First-principles data

With r2SCAN+rVV10 with HSE06 band edges, we obtain for fluorine substituting for selenium (FSe) in Cd2SeS (P-4m2) (in the growth environment that most promotes this defect) (remark: further charges may be stable) a formation energy E_f of the defect with charge +1 for a Fermi level at the top of the valence band of -0.32 eV and a formation energy E_f of the defect with charge -1 for a Fermi level at the top of the valence band of 3.03 eV. With r2SCAN+rVV10 with HSE06 band edges, we obtain for As vacancy in As2Se3 (Pnma) (site 4c at 0.05 0.25 0.17, in the growth that favours it most) (remark: The perfect crystal gains by a distortion that a defect or a carrier set off in another calculation, so it is probably unstable at 0 K, and these numbers are for the undistorted form) a formation energy E_f of the defect with charge +1 for a Fermi level at the top of the valence band of 0.20 eV, a formation energy E_f of the defect with charge -1 for a Fermi level at the top of the valence band of 1.68 eV, a formation energy E_f of the defect with charge -2 for a Fermi level at the top of the valence band of 2.50 eV and a formation energy E_f of the defect with charge -3 for a Fermi level at the top of the valence band of 2.56 eV.